Computed values

## trigonal ordered Cs1.5K0.5SeO3 (space group P-3m1, trigonal)
r²SCAN + SOC results
valence-band spin-splitting energy: 0.00 meV
coefficient α of the SOC-induced valence-band spin splitting: 0.00 eV Å
conduction band spin-splitting energy: 0.00 meV
spin-splitting parameter α of the conduction band: 0.00 eV Å

## trigonal Na2HfBr6 (space group P-31m, trigonal)
r²SCAN + SOC results
valence-band spin-splitting energy: 0.00 meV
coefficient α of the SOC-induced valence-band spin splitting: 0.00 eV Å
conduction band spin-splitting energy: 0.00 meV
spin-splitting parameter α of the conduction band: 0.00 eV Å

## monoclinic Cs6AlAs3 (space group P2_1/m, monoclinic)
r²SCAN + SOC results
valence-band spin-splitting energy: 0.00 meV
coefficient α of the SOC-induced valence-band spin splitting: 0.00 eV Å
conduction band spin-splitting energy: 0.00 meV
spin-splitting parameter α of the conduction band: 0.00 eV Å

## orthorhombic Cs2HgCl4 (space group Pnma, orthorhombic)
r²SCAN + SOC results
valence-band spin-splitting energy: 0.00 meV
coefficient α of the SOC-induced valence-band spin splitting: 0.00 eV Å
conduction band spin-splitting energy: 0.00 meV
spin-splitting parameter α of the conduction band: 0.00 eV Å

## rhombohedral K3Ag3CdBr8 (space group R-3m, rhombohedral)
r²SCAN + SOC results
valence-band spin-splitting energy: 0.00 meV
coefficient α of the SOC-induced valence-band spin splitting: 0.00 eV Å
conduction band spin-splitting energy: 0.00 meV
spin-splitting parameter α of the conduction band: 0.00 eV Å

## monoclinic Mg2C3 (space group C2/m, monoclinic)
r²SCAN + SOC results
valence-band spin-splitting energy: 0.00 meV
coefficient α of the SOC-induced valence-band spin splitting: 0.00 eV Å
conduction band spin-splitting energy: 0.00 meV
spin-splitting parameter α of the conduction band: 0.00 eV Å

## orthorhombic ordered BaTe0.25S0.75 (space group Cmmm, orthorhombic)
r²SCAN + SOC results
valence-band spin-splitting energy: 0.00 meV
coefficient α of the SOC-induced valence-band spin splitting: 0.00 eV Å
conduction band spin-splitting energy: 0.00 meV
spin-splitting parameter α of the conduction band: 0.00 eV Å

## triclinic C11H11N3O2 (space group P-1, triclinic)
r²SCAN + SOC results
valence-band spin-splitting energy: 0.00 meV
coefficient α of the SOC-induced valence-band spin splitting: 0.00 eV Å
conduction band spin-splitting energy: 0.00 meV
spin-splitting parameter α of the conduction band: 0.00 eV Å